DFT results

compound & space group & case & method & remark & result \\
\hline
monoclinic hafnium(IV) oxide & - & strontium-for-hafnium substitution paired with a tungsten-for-hafnium substitution ($\mathrm{Sr_{Hf}}$–$\mathrm{W_{Hf}}$) & DFT-HSE06 & the host may rearrange around Sr_Hf–W_Hf(+2) & total magnetization for charge state q = +2 0 Bohr magnetons \\
elemental silicon-I & - & substitutional palladium atom paired with hydrogen in an interstitial position ($\mathrm{Pd_{Si}}$–$\mathrm{H_{i}}$) & DFT-HSE06 & - & total magnetization for charge state q = +1 0 Bohr magnetons; total magnetization for charge state q = 0 1 Bohr magnetons \\
wurtzite gallium mononitride & - & indium-for-gallium substitution paired with lithium in an interstitial position ($\mathrm{In_{Ga}}$–$\mathrm{Li_{i}}$) & DFT-HSE06 & - & total magnetization for charge state q = +1 0 Bohr magnetons \\
α-aluminum(III) oxide & R$\bar{3}$c & lanthanum-for-aluminum substitution paired with a zirconium-for-aluminum substitution ($\mathrm{La_{Al}}$–$\mathrm{Zr_{Al}}$) & DFT-HSE06 & - & total magnetization for charge state q = +3 2 Bohr magnetons; total magnetization for charge state q = +2 1 Bohr magnetons; total magnetization for charge state q = +1 0 Bohr magnetons; total magnetization for charge state q = 0 1 Bohr magnetons; total magnetization for charge state q = -1 2 Bohr magnetons \\
diamond (carbon) & - & substitutional oxygen atom paired with a substitutional oxygen atom ($\mathrm{O_{C}}$–$\mathrm{O_{C}}$) & DFT-HSE06 & another spin is within 0.1 eV & total magnetization for charge state q = 0 0 Bohr magnetons \\
hexagonal La2O3 & P-3m1 & Si on La's site next to Zr on La's site & DFT-HSE06 & the host may rearrange around Si_La–Zr_La(-2) & total magnetization for charge state q = -2 0 Bohr magnetons \\
rock-salt magnesium monoxide & - & boron-for-magnesium substitution paired with a nitrogen-for-oxygen substitution ($\mathrm{B_{Mg}}$–$\mathrm{N_{O}}$) & DFT-HSE06 & - & total magnetization for charge state q = 0 0 Bohr magnetons; total magnetization for charge state q = -2 0 Bohr magnetons \\
sphalerite-type cadmium(II) telluride & - & phosphorus-for-tellurium substitution paired with hydrogen in an interstitial position ($\mathrm{P_{Te}}$–$\mathrm{H_{i}}$) & DFT-HSE06 & - & total magnetization for charge state q = 0 0 Bohr magnetons \\
bixbyite diindium trioxide & Ia$\bar{3}$ & gallium-for-indium substitution paired with a nitrogen-for-oxygen substitution ($\mathrm{Ga_{In}}$–$\mathrm{N_{O}}$) & DFT-HSE06 & - & total magnetization for charge state q = +3 2 Bohr magnetons; total magnetization for charge state q = +2 1 Bohr magnetons; total magnetization for charge state q = +1 0 Bohr magnetons; total magnetization for charge state q = 0 1 Bohr magnetons; total magnetization for charge state q = -1 0 Bohr magnetons \\
3C-gallium monophosphide & - & cadmium-for-gallium substitution paired with a zinc-for-gallium substitution ($\mathrm{Cd_{Ga}}$–$\mathrm{Zn_{Ga}}$) & DFT-HSE06 & - & total magnetization for charge state q = 0 0 Bohr magnetons; total magnetization for charge state q = -1 1 Bohr magnetons; total magnetization for charge state q = -2 0 Bohr magnetons \\
InGaZnO4 & P2/m & Li on Zn's site next to interstitial F, an ordered alloy & DFT-HSE06 & Li_Zn–F_i(0) can rearrange into a lower defect; Li_Zn–F_i can rearrange into a lower defect & total magnetization for charge state q = 0 2 Bohr magnetons \\
zinc-blende SiGe & F-43m & P on Ge's site next to Sn on Ge's site, an ordered alloy & DFT-HSE06 & P_Ge–Sn_Ge(+1) can rearrange into a lower defect & total magnetization for charge state q = +1 0 Bohr magnetons \\
monoclinic zirconium(IV) oxide & P2$_{1}$/c & calcium-for-zirconium substitution paired with a gallium-for-zirconium substitution ($\mathrm{Ca_{Zr}}$–$\mathrm{Ga_{Zr}}$) & DFT-HSE06 & the host may rearrange around Ca_Zr–Ga_Zr(0); a level of Ca_Zr–Ga_Zr may be missing & total magnetization for charge state q = 0 1 Bohr magnetons \\